Simulation summary

formula & space group & case & method & remark & result \\
\hline
GaAlN$_{2}$ & Pmc2$_{1}$ & Al-site Mg, under the most favorable growth conditions for the defect & r2SCAN with HSE06 band edges & further charges may be stable & defect formation energy of the 0 charge state for E$_{F}$ at the valence band edge 2.22 eV; defect formation energy of the -1 charge state for E$_{F}$ at the valence band edge 2.98 eV \\
KPrTe$_{2}$ & R$\bar{3}$m & temperature: 300 K & r2SCAN+rVV10 & - & ω at 50% κ$_{ph}$ accumulation 50 cm⁻¹; ω at 90% κ$_{ph}$ accumulation 103 cm⁻¹ \\
Ca$_{2}$Ni$_{3}$CuAs$_{4}$ & P$\bar{4}$m2 & - & r²SCAN & - & electric field gradient V$_{zz}$ at Ca 0.63 ×10²¹ V/m²; Ca-site field-gradient asymmetry parameter 0.44; unsigned quadrupole coupling constant (QCC) of Ca 0.626 MHz; highest nuclear quadrupole resonance frequency of calcium 0.131 MHz; electric field gradient V$_{zz}$ at Cu 0.30 ×10²¹ V/m²; Cu-site field-gradient asymmetry parameter 0.00 \\
SiPI & Pca21 & - & r2SCAN+rVV10 & - & effective mass of holes in the c direction 0.89 m₀; hole eff. mass (b direction) 1.4 m₀; hole effective mass along [100] 1.7 m₀ \\
Mg4Ag2ZnGa2 & P-1 & - & r²SCAN & - & electric field gradient V$_{zz}$ at Ga -6.03 ×10²¹ V/m²; Ga-site field-gradient asymmetry parameter 0.22; unsigned quadrupole coupling constant (QCC) of Ga 24.9 MHz; highest nuclear quadrupole resonance frequency of gallium 12.6 MHz \\
Rh$_{3}$PtSi$_{2}$ & Pmc2$_{1}$ & - & r²SCAN & - & mean Bader effective charge Q$_{B}$ of Rh -0.54 e; mean Bader effective charge Q$_{B}$ of Pt -0.63 e; mean Bader effective charge Q$_{B}$ of Si 1.13 e \\
a-Hf$_{0.57}$Al$_{0.23}$Mg$_{0.2}$O$_{1.69}$ & - & - & r2SCAN+rVV10 & a learned potential made the glass & electronic dielectric constant ε$_{el}$ 3.79; static dielectric constant ε$_{0}$ 16.0 \\
SbAsTe$_{3}$ & P2$_{1}$/m & - & r²SCAN & - & atomic volume 32.8 A^3/atom \\
film of cobalt disulfide (100) on Ca$_{3}$Ti$_{2}$O$_{7}$ (100) & - & - & r2SCAN+rVV10 with HSE06 band edges & this method failed a lab check: a barrier's change between two metals on one substrate & Schottky barrier Φ$_{n}$ 2.71 eV; Schottky barrier Φ$_{p}$ 1.32 eV \\
monoclinic GaTe & - & Te-site Br, Wyckoff 4i, x = 0.04, y = 0, z = 0.33, growth conditions giving the defect its lowest formation energy & r2SCAN+rVV10 with HSE06 band edges & - & defect formation energy of the +1 charge state for E$_{F}$ at the valence band edge 0.16 eV; defect formation energy of the 0 charge state for E$_{F}$ at the valence band edge 1.38 eV; defect formation energy of the -1 charge state for E$_{F}$ at the valence band edge 2.23 eV \\
LaFeGe$_{2}$O$_{7}$ & P2$_{1}$/c & - & r2SCAN+U & - & maximum atomic magnetic moment μ$_{max}$ 3.90 μ_B; volume magnetization μ$_{0M}$ 0.00 T; magnetic energy difference ΔE = E$_{other}$ − E$_{FM}$ (lowest-energy other order) -5 meV per magnetic atom \\
SrPtAg$_{4}$ (11$\bar{2}$0) & P$\bar{6}$m2 & - & GGA-PBEsol & - & specific surface energy 1.04 J m-2 \\
tellurium dioxide (110)/SrMg$_{2}$As$_{2}$ (0001) junction & - & - & r2SCAN+rVV10 & - & work of separation 1.35 J m-2; shortest film–substrate distance 1.90 Å; interface dipole Δ -0.11 eV \\
TiBr$_{2}$ & P6$_{3}$mc & - & r2SCAN+U+rVV10 & - & computed energy band gap 2.10 eV \\
ZrMo$_{2}$N$_{3}$ & P6$_{3}$/mcm & neutral missing Mo atom, 36-atom supercell, referenced to the pure elements & WC & doubtful: it includes the strain energy of another functional's geometry & formation energy 1.50 eV \\
ScMgPt$_{2}$Al$_{2}$ & P$\bar{3}$m1 & - & r²SCAN & - & distance between the nearest platinum and aluminum atoms 2.53 Å; distance between the nearest magnesium and aluminum atoms 2.86 Å; distance between the nearest scandium and platinum atoms 2.97 Å \\
YMg$_{4}$Pd & Cmcm & - & r²SCAN & - & E$_{f}$ -0.33 eV/atom \\
LaZr$_{7}$Si$_{4}$ & Imma & pair in the far arrangement & mBEEF & - & density of states N(E) averaged over approximately E$_{F}$ ± 0.4 eV 0.712 states/eV per atom \\
Cd5SSeTe3 & R3m & +4.5% biaxial strain in the (0001) plane & PET-OMat-S (machine-learned potential) & - & atomic volume 34.7 A^3/atom \\
a-Ti$_{0.53}$Ta$_{0.3}$Nb$_{0.11}$Si$_{0.06}$O$_{2.21}$ & - & - & r2SCAN+rVV10 & a learned potential made the glass & density ρ 5.327 g/cm³; Young modulus 100.383 GPa; mean coordination of the cations 5.592; bond length averaged over all bonds 1.941 Å; energy of formation ΔE$_{f}$ -3.118 eV/atom \\
Nd(OH)$_{2}$Cl & P2$_{1}$/m & mobile holes (h⁺) & r2SCAN with spin–orbit coupling & - & S at carrier concentration 1e+18 cm⁻³ and T = 900 K 786 uV/K; S at carrier concentration 1e+19 cm⁻³ and T = 900 K 588 uV/K; S at carrier concentration 1e+20 cm⁻³ and T = 900 K 392 uV/K; S at carrier concentration 1e+21 cm⁻³ and T = 900 K 208 uV/K \\
NaZnCl$_{3}$ & R$\bar{3}$ & - & HISS & - & softest optical mode frequency at q = 0 (negative if unstable) 67.69 cm⁻¹ \\
C$_{6}$H$_{6}$BrCdNO$_{3}$ & P$\bar{1}$ & conduction electrons & r2SCAN with spin–orbit coupling & The electrons are so heavy that they may hop rather than move in bands, which the calculation assumes & S at carrier concentration 1e+18 cm⁻³ and T = 300 K -674 uV/K; S at carrier concentration 1e+19 cm⁻³ and T = 300 K -476 uV/K; S at carrier concentration 1e+20 cm⁻³ and T = 300 K -277 uV/K; S at carrier concentration 1e+21 cm⁻³ and T = 300 K -84 uV/K \\
Ag5Cr2Cl12 & C2/m & - & r2SCAN+U & - & E$_{f}$ -0.92 eV/atom \\
Nb$_{2}$V$_{2}$C$_{3}$ & C2/m & - & vdW-DF2 & - & density of states N(E) averaged over approximately E$_{F}$ ± 0.2 eV 0.547 states/eV per atom \\
C$_{4}$H$_{8}$MnN$_{2}$O$_{6}$ & C2/c & - & r2SCAN+U+rVV10 & - & elastic modulus c$_{44}$ 17.0 GPa; elastic modulus c$_{55}$ 14.2 GPa; elastic modulus c$_{66}$ 3.3 GPa; elastic modulus c$_{15}$ 8.8 GPa; elastic modulus c$_{25}$ -0.3 GPa; elastic modulus c$_{35}$ 10.2 GPa \\
C5H7Cl3O & P21/c & - & r2SCAN+rVV10 & - & formation energy relative to the convex hull 261 meV per atom; cohesive energy 4.10 eV/atom; density ρ 1.66 g/cm³ \\
Cs2LiTlCl6 & Fm-3m & - & r2SCAN+rVV10 & - & average phonon frequency of the Cs atoms 56 cm⁻¹; average phonon frequency of the Li atoms 199 cm⁻¹; average phonon frequency of the Tl atoms 90 cm⁻¹; average phonon frequency of the Cl atoms 136 cm⁻¹ \\
CoAlTeO6 & C2/c & - & r2SCAN+U & - & formation energy relative to the convex hull 108 meV per atom; density ρ 5.65 g/cm³; energy of formation including the spin-orbit interaction -1.713 eV/atom \\
CsKOsO$_{4}$ & I$\bar{4}$ & - & vdW-DF3-opt1 & - & atomic volume 24.3 A^3/atom \\
Dy1 P1 S1 Se3 & P$\bar{1}$ & hydrogen interstitial & r2SCAN+rVV10 with HSE06 band edges & further charges may be stable; 4f levels left out & E(+1/-1) - E$_{VBM}$ 1.54 eV; E$_{CBM}$ - E(+1/-1) 0.59 eV \\
Sr$_{2}$BiTaO$_{6}$ & Fm$\bar{3}$m & - & HSE & - & E$_{f}$ -2.46 eV/atom \\